Task: estimate the DFT (r2SCAN) result for Ti2NiPtCu2Al2 [P-4m2, #115].
Answer: hull distance 6 meV per atom, cohesive energy of the solid 4.96 eV per atom, density of states at the Fermi energy 0.41 per eV per atom, bare Sommerfeld coefficient 7.76 mJ/(mol K²), calculated density 8.10 g cm⁻³ and formation energy per atom including spin-orbit coupling -0.628 eV per atom

Q: What does r2SCAN+U give for ZnMnO3 [R-3, #148]?
A: The 50 K vibrational entropy is 3.5 J/(mol K), the 100 K vibrational entropy is 17.0 J/(mol K), the 200 K vibrational entropy is 51.5 J/(mol K), the 298 K vibrational entropy is 84.0 J/(mol K), the 600 K vibrational entropy is 157.5 J/(mol K) and the 1000 K vibrational entropy is 218.0 J/(mol K).